First-principles data

When Cs1 Rh1 S2 in R3m is calculated with HSE06 hybrid DFT, the volume of the unit cell (hexagonal axes, Z = 3) is 267.1 Å³.

We ran r2SCAN+rVV10 on SrBaZr2O6 in P4/mmm and found that its unit-cell volume (10 atoms) is 144.8 Å³.

We ran PET-OMAD-S (machine-learned potential) on Mg1 Pt4 Sb4 Y3 in P-43m and found that its unit-cell volume (12 atoms) is 271.7 Å³ and its volume per atom is 22.64 Å³.

When Bi3 Sr2 in Immm is calculated with r2SCAN meta-GGA, the unit cell volume is 357.2 Å³, the number of atoms in the cell is 10 and the volume per atom is 35.72 Å³.

When Ge4TeSSe6 in P3m1 is calculated with DFT-LDA, the unit cell volume is 260.0 Å³, the number of formula units Z is 1 and the volume per atom is 21.66 Å³.

When Cu7 O5 Rb3 in P-62c is calculated with r2SCAN+U, the unit cell volume (30 atoms) is 546.3 Å³ and the volume per atom is 18.21 Å³.

When Be2 La1 O5 Y1 in Cc is calculated with GGA-PBEsol, the volume of the unit cell is 385.6 Å³ and the number of atoms in the cell is 36.

We ran r2SCAN meta-GGA on Co1 Sn1 Zr4 in P4/mcc and found that its unit cell volume is 250.4 Å³ and its number of formula units Z is 2.

We ran GGA-PBE on lead sulfide in P2<sub>1</sub>/m and found that its unit cell volume (Z = 10) is 1055 Å³.

When B4 Mn3 W1 in Cm is calculated with GGA-PBE, the cell volume (16 atoms) is 142.2 Å³.

When Cs3PmTm2Te6 in C2/m is calculated with r2SCAN+rVV10, the unit-cell volume is 929.3 Å³, the number of atoms in the cell is 24 and the volume per atom is 38.72 Å³.

When K1 La1 O6 Tc2 in Fm-3m is calculated with r2SCAN meta-GGA, the unit cell volume (Z = 4) is 493.2 Å³.

We ran GFN1-xTB (tight binding) on C5 Si3 in P-43m and found that its unit cell volume (8 atoms) is 77.22 Å³ and its volume per atom is 9.653 Å³.

When Ca3 O4 V1 in P2/c is calculated with GGA-PBEsol, the unit cell volume (16 atoms) is 195.5 Å³.

We ran DFT-LDA on wurtzite InN in P63mc and found that its volume of the unit cell (4 atoms) is 59.79 Å³.

We ran r2SCAN+rVV10 on zinc germanium nitride in I-42d and found that its cell volume V (16 atoms) is 179.8 Å³.

We ran MACE-MPA-0+D3(BJ) (machine-learned potential) on LaAlS3 in R-3c and found that its unit-cell volume (hexagonal axes) is 596.9 Å³, its number of formula units Z is 6 and its volume per atom is 19.89 Å³.

We ran PET-OMat-S (machine-learned potential) on Ta1 Ti1 in Cmmm and found that its cell volume is 70.72 Å³ and its number of formula units Z is 2.

We ran MACE-MPA-0 (machine-learned potential) on Cu6 Ni1 Ti1 in Pmm2 and found that its unit cell volume (8 atoms) is 99.59 Å³ and its volume per atom is 12.45 Å³.

When As2 Be2 Ca1 in P-3m1 is calculated with r2SCAN meta-GGA, the unit cell volume is 88.20 Å³ and the number of atoms in the cell is 5.

We ran PET-OMAD-S+D3(BJ) (machine-learned potential) on C4 Cl3 Co1 O4 Pb1 in R3 and found that its unit-cell volume (hexagonal axes) is 766.4 Å³ and its number of atoms in the cell is 39.

We ran r2SCAN+rVV10 on Ge2 Te1 in R-3m and found that its volume of the conventional unit cell (hexagonal axes, Z = 12) is 936.7 Å³.

We ran r2SCAN+rVV10 on Hg4 Mg1 Se4 Te1 in I-4 and found that its unit-cell volume is 588.0 Å³ and its number of formula units Z is 2.

We ran MACE-MPA-0 (machine-learned potential) on Al2 As1 Sb1 in P3m1 and found that its unit cell volume is 317.0 Å³, its number of formula units Z is 3 and its volume per atom is 26.42 Å³.

We ran MACE-MPA-0 (machine-learned potential) on Cu2 H2 O1 S1 in Pm and found that its volume of the unit cell is 71.79 Å³ and its number of atoms in the cell is 6.

We ran rVV10 on V2STe3 in P-3m1 and found that its unit cell volume is 292.1 Å³, its number of formula units Z is 2 and its volume per atom is 24.34 Å³.

We ran GGA-PBE on C1 Cr2 Fe1 in Pnma and found that its unit cell volume is 152.2 Å³ and its number of atoms in the cell is 16.

We ran PET-OMAD-S (machine-learned potential) on IrGe in R-3m and found that its unit-cell volume (hexagonal axes, 12 atoms) is 198.9 Å³.

We ran SevenNet-l3i5 (machine-learned potential) on Ga1 Ni5 Si1 in P4/mmm and found that its cell volume (Z = 1) is 83.10 Å³.

When Al5 Ge1 Pt4 in Cmmm is calculated with rMS-RPBEl, the unit cell volume is 303.8 Å³, the number of formula units Z is 2 and the volume per atom is 15.19 Å³.

When IrCu15 in P-6m2 is calculated with SevenNet-0 (machine-learned potential), the unit cell volume (16 atoms) is 192.6 Å³ and the volume per atom is 12.04 Å³.

We ran SevenNet-0 (machine-learned potential) on berlinite (AlPO4) in P3121 and found that its cell volume is 247.9 Å³, its number of atoms in the cell is 18 and its volume per atom is 13.77 Å³.